Computed values

## Sc$_3$Ir$_3$Co$_3$Al$_2$In in No. 44
PET-OMat-S (machine-learned potential) results
cell volume V: 359.4 Å³
number of formula units Z: 2
volume per atom: 14.98 Å³

## ReAl$_6$ in No. 63
PET-OMAD-S (machine-learned potential) results
cell volume V: 449.4 Å³
number of atoms in the cell: 28